Simulation summary

Ca4CuPt2 (R-3m) was studied in r2SCAN, where its reflectance trough wavelength equals 690 nm and its reflectivity at the bottom of the spectral dip equals 49 %.
Within r2SCAN, Rh8Ir (I4/mmm) is found to have a reflectance trough wavelength of 400 nm and a reflectivity at the bottom of the spectral dip of 74 %.
BaGa4 (I4/mmm) was studied in r2SCAN, where its reflectance trough wavelength equals 740 nm and its reflectivity at the bottom of the spectral dip equals 56 %.
Within r2SCAN, C2Hf4Te (R-3m) is found to have a reflectance trough wavelength of 420 nm and a reflectivity at the bottom of the spectral dip of 32 %.
Within r2SCAN, In5PdZr (P4/mmm) is found to have a reflectance trough wavelength of 600 nm and a reflectivity at the bottom of the spectral dip of 55 %.
Within r2SCAN, CaGe2PdZn (I-4m2) is found to have a reflectance trough wavelength of 700 nm and a reflectivity at the bottom of the spectral dip of 40 %.
TiPdAuAl (F-43m) was studied in r2SCAN, where its reflectance trough wavelength equals 580 nm and its reflectivity at the bottom of the spectral dip equals 40 %.
Within r2SCAN, Ag2MnZn4 (Cmmm) is found to have a reflectance trough wavelength of 520 nm and a reflectivity at the bottom of the spectral dip of 63 %.
Within r2SCAN, MoRh3Zn2 (P4/mmm) is found to have a reflectance trough wavelength of 460 nm and a reflectivity at the bottom of the spectral dip of 56 %.
SrRuGe (P4/nmm) was studied in r²SCAN+rVV10, where its reflectance trough wavelength equals 460 nm and its reflectivity at the bottom of the spectral dip equals 38 %.
Within r2SCAN, Al3Si2Zr3 (P-62m) is found to have a reflectance trough wavelength of 490 nm and a reflectivity at the bottom of the spectral dip of 46 %.
Ca5Mg3Sr (P63/mcm) was studied in r2SCAN, where its reflectance trough wavelength equals 390 nm and its reflectivity at the bottom of the spectral dip equals 43 %.
Ga2InMg3 (P4/mmm) was studied in r2SCAN, where its reflectance trough wavelength equals 690 nm and its reflectivity at the bottom of the spectral dip equals 67 %.
Within r2SCAN, Ca2CuSn3 (Pmm2) is found to have a reflectance trough wavelength of 460 nm and a reflectivity at the bottom of the spectral dip of 47 %.
GaMg4Pt2Si (P-6m2) was studied in r2SCAN, where its reflectance trough wavelength equals 690 nm and its reflectivity at the bottom of the spectral dip equals 50 %.
Within r²SCAN+rVV10, BiPdSr (P-6m2) is found to have a reflectance trough wavelength of 730 nm and a reflectivity at the bottom of the spectral dip of 10 %.
Within r2SCAN, Nb3WZr2 (R-3m) is found to have a reflectance trough wavelength of 700 nm and a reflectivity at the bottom of the spectral dip of 59 %.
Ag2BaZn3 (P6/mmm) was studied in r2SCAN, where its reflectance trough wavelength equals 580 nm and its reflectivity at the bottom of the spectral dip equals 70 %.
Within r2SCAN, CaYPd4Ge2 (P-6m2) is found to have a reflectance trough wavelength of 480 nm and a reflectivity at the bottom of the spectral dip of 29 %.
Within r2SCAN, MgNiRh2 (I-4m2) is found to have a reflectance trough wavelength of 630 nm and a reflectivity at the bottom of the spectral dip of 65 %.
BiCoGaLa2 (P4/mmm) was studied in r²SCAN+rVV10, where its reflectance trough wavelength equals 510 nm and its reflectivity at the bottom of the spectral dip equals 48 %.
Within r2SCAN, Ir2La5Zn5 (C2/m) is found to have a reflectance trough wavelength of 500 nm and a reflectivity at the bottom of the spectral dip of 44 %.
InRh5Ti4 (P4/mmm) was studied in r2SCAN, where its reflectance trough wavelength equals 610 nm and its reflectivity at the bottom of the spectral dip equals 46 %.
Within r2SCAN, AgSe3 (I4/mmm) is found to have a reflectance trough wavelength of 490 nm and a reflectivity at the bottom of the spectral dip of 72 %.